Within Eliashberg theory (on r2SCAN's linear response, with PBEsol's spin-orbit correction), NaCl-type ThC (spin-orbit: if heavy) is found to have a superconducting temperature by isotropic Eliashberg theory in r2SCAN, with any correction for spin-orbit coupling of 14.4 K, a superconducting temperature by anisotropic Eliashberg theory in r2SCAN, with any correction for spin-orbit coupling of 16.8 K, an electron-phonon coupling λ of 1.02, a logarithmic mean energy of the phonons that couple of 20.7 meV, a Sommerfeld coefficient γ in r2SCAN, with any correction for spin-orbit coupling of 5.36 mJ/(mol K²) and a London penetration depth without defects in r2SCAN, with any correction for spin-orbit coupling of 89 nm. Experiment gives it a Sommerfeld coefficient of 2.92 mJ/(mol K²).
Within DFT (r2SCAN), Ta2MgO6 in Pbcn, orthorhombic is found to have a vibrational entropy (50 K) of 9.0 J/(mol K), a vibrational entropy (100 K) of 35.1 J/(mol K), a vibrational entropy (200 K) of 99.9 J/(mol K), a vibrational entropy (298 K) of 158.4 J/(mol K), a vibrational entropy (600 K) of 289.8 J/(mol K) and a vibrational entropy (1000 K) of 397.8 J/(mol K).
IrZr6As2 in P-62m, hexagonal was studied in DFT (r2SCAN), where its energy above hull equals 19 meV/atom, its cohesive energy equals 6.16 eV/atom, its states at Fermi level equals 0.78 per eV per atom, its unenhanced Sommerfeld coefficient equals 16.47 mJ/(mol K²), its density equals 8.18 g/cm³ and its formation energy with spin-orbit coupling equals -0.936 eV/atom.
Within DFT (r2SCAN), FeCo6Ge3 in P21/m is found to have an energy above hull of 123 meV/atom, a cohesive energy of 4.47 eV/atom, a states at Fermi level of 0.39 per eV per atom, an unenhanced Sommerfeld coefficient of 9.1 mJ/(mol K²) and a density of 8.89 g/cm³.
PtNiF6 in R-3, rhombohedral was studied in harmonic phonons (r2SCAN, with PBEsol+U's Born charges), where its ratio of the lowest phonon gap's upper edge to its lower (1 if there is no gap) by r2SCAN equals 1.4, its zero-point energy by r2SCAN equals 58.2 meV per atom, its vibrational entropy at 298 K by r2SCAN equals 176.0 J/(mol K) and its harmonic heat capacity at 298 K by r2SCAN equals 160.8 J/(mol K).
Within PBEsol+DMFT, Cu7Co in Fm-3m, cubic (remark: not the ground state) is found to have an electronic heat capacity coefficient γ of 36.776 mJ/(mol K²).
Within DFT (r2SCAN), GaPdNiMg in F-43m, cubic is found to have an energy above hull of 85 meV/atom, a cohesive energy of 3.80 eV/atom, a states at Fermi level of 0.48 per eV per atom, an unenhanced Sommerfeld coefficient of 4.52 mJ/(mol K²) and a density of 7.80 g/cm³.
Within PBEsol+DMFT, Ti2CaN3 in Immm, orthorhombic is found to have an electronic heat capacity coefficient γ of 9.816 mJ/(mol K²).
Within PBEsol+DMFT, Sn2Co in I4/mcm, tetragonal ((100) plane strained biaxially by +0.8%) is found to have an electronic heat capacity coefficient γ of 4.935 mJ/(mol K²).
ZrNiAs in P63/mmc was studied in PBEsol+DMFT, where its electronic heat capacity coefficient γ equals 6.051 mJ/(mol K²).
BaCaV2O7 in Pnma was studied in DFT (r2SCAN), where its isochoric heat capacity (50 K) equals 48 J/(mol K), its isochoric heat capacity (100 K) equals 104 J/(mol K), its isochoric heat capacity (200 K) equals 170 J/(mol K), its isochoric heat capacity (298 K) equals 206 J/(mol K), its isochoric heat capacity (600 K) equals 250 J/(mol K) and its isochoric heat capacity (1000 K) equals 265 J/(mol K).
Ti2NbAu in P4/mmm was studied in DFT (r2SCAN), where its energy above hull equals 80 meV/atom, its cohesive energy equals 5.06 eV/atom, its states at Fermi level equals 1.08 per eV per atom, its unenhanced Sommerfeld coefficient equals 10.20 mJ/(mol K²), its density equals 9.57 g/cm³ and its formation energy with spin-orbit coupling equals -0.282 eV/atom.